Calculated properties

## In3CuP2Te2 [P-4m2, No. 115]
r2SCAN+rVV10 results
isochoric heat capacity (50 K): 74.4 J/(mol K)
isochoric heat capacity (100 K): 130.4 J/(mol K)
isochoric heat capacity (200 K): 173.6 J/(mol K)
isochoric heat capacity (298 K): 187.2 J/(mol K)
isochoric heat capacity (600 K): 196.0 J/(mol K)
isochoric heat capacity (1000 K): 198.4 J/(mol K)

## Ga12PtCa2 [P4/mmm, No. 123]
r2SCAN results
energy above hull: 4 meV/atom
cohesive energy: 3.34 eV/atom
states at Fermi level: 0.26 per eV per atom
unenhanced Sommerfeld coefficient: 9.0 mJ/(mol K²)
density: 6.38 g/cm³
formation energy with spin-orbit coupling: -0.415 eV/atom

## MgTiRhAl [F-43m]
r2SCAN results
vibrational entropy (50 K): 5.2 J/(mol K)
vibrational entropy (100 K): 25.2 J/(mol K)
vibrational entropy (200 K): 68.4 J/(mol K)
vibrational entropy (298 K): 101.6 J/(mol K)
vibrational entropy (600 K): 166.8 J/(mol K)
vibrational entropy (1000 K): 216.8 J/(mol K)

## amorphous SiO1.69N0.21
r2SCAN+rVV10 results
remark: a learned potential made the glass; the cells have voids
vibrational entropy at 300 K: 1.60 k_B per atom
zero-point energy: 106 meV/atom